Calculated properties

[r2SCAN with HSE06 band edges] Ca2Li4MgN6Si2 in #12, Cr-for-Mg substitution (remark: further charges may be stable): (0/-) level relative to the valence band maximum = 4.37 eV, (0/-) level's depth below the conduction band minimum = 0.22 eV
[PBE0] baddeleyite-type HfO2, complex of a N-for-O substitution and a Sn-for-Hf substitution (remark: the host may rearrange around N_O–Sn_Hf(+5)): (5+/4+) level relative to the valence band maximum = 0.78 eV
[hybrid DFT (HSE06)] BaFPZn in #129, vacant Ba site: (0/-) level relative to the valence band maximum = 0.05 eV, (0/-) level's depth below the conduction band minimum = 1.18 eV, (-/2-) level relative to the valence band maximum = 0.19 eV, (-/2-) level's depth below the conduction band minimum = 1.04 eV
[hybrid DFT (HSE06)] BaPd2S4 in P21/m, F on S's site, site 2e at 0.8 0.25 0.51: (+/0) level relative to the valence band maximum = 0.29 eV, (+/0) level's depth below the conduction band minimum = 1.49 eV, (0/-) level relative to the valence band maximum = 0.84 eV, (0/-) level's depth below the conduction band minimum = 0.94 eV
[hybrid DFT (HSE06)] Ba2Y2O5 in C2/m, K on Ba's site (remark: further charges may be stable): (+/-) level relative to the valence band maximum = 0.65 eV, (+/-) level's depth below the conduction band minimum = 3.70 eV
[hybrid DFT (HSE06)] quartz (O2Si) in #154, complex of a Ga-for-Si substitution and a Zr-for-Si substitution (remark: the host may rearrange around Ga_Si–Zr_Si(+1)): (+/0) level relative to the valence band maximum = 0.29 eV, (+/0) level's depth below the conduction band minimum = 7.50 eV
[r2SCAN+rVV10 with HSE06 band edges] C6H3Cl2OTl in P21/c, O vacancy: (+/0) level relative to the valence band maximum = 0.17 eV, (+/0) level's depth below the conduction band minimum = 3.61 eV, (0/-) level relative to the valence band maximum = 3.31 eV, (0/-) level's depth below the conduction band minimum = 0.48 eV
[r2SCAN with HSE06 band edges] ordered Sc0.25Al0.75N in #8, vacant Sc site (remark: further charges may be stable): (3+/2+) level relative to the valence band maximum = 1.33 eV, (3+/2+) level's depth below the conduction band minimum = 3.70 eV, (2+/0) level relative to the valence band maximum = 1.54 eV, (2+/0) level's depth below the conduction band minimum = 3.48 eV, (0/-) level relative to the valence band maximum = 2.23 eV, (0/-) level's depth below the conduction band minimum = 2.80 eV